Simulation summary

compound; space group; method; result
In₂LiBr₃; Pnma; r2SCAN+rVV10; "electric field gradient Vzz at Li 0.024 ×10²¹ V/m²; asymmetry parameter η of the Li EFG tensor 0.06; magnitude of the Li quadrupole coupling constant 0.023 MHz; highest ν_NQR(Li) 0.012 MHz"
WTa₂O₆; P4₂/mnm; r2SCAN+U; "electric field gradient Vzz at Ta 6.41 ×10²¹ V/m²; asymmetry parameter η of the Ta EFG tensor 0.37; magnitude of the Ta quadrupole coupling constant 491 MHz; highest ν_NQR(Ta) 104 MHz; electric field gradient Vzz at W 16.0 ×10²¹ V/m²; asymmetry parameter η of the W EFG tensor 0.14"
Tl2TcI2Br4; C2/m; r2SCAN+rVV10; "electric field gradient Vzz at I 38.6 ×10²¹ V/m²; asymmetry parameter η of the I EFG tensor 0.00; magnitude of the I quadrupole coupling constant 642 MHz; highest ν_NQR(I) 193 MHz"
Ca3Y5S8; R-3m; r2SCAN meta-GGA; "electric field gradient Vzz at Ca 0.09 ×10²¹ V/m²; asymmetry parameter η of the Ca EFG tensor 0.82; magnitude of the Ca quadrupole coupling constant 0.089 MHz; highest ν_NQR(Ca) 0.018 MHz"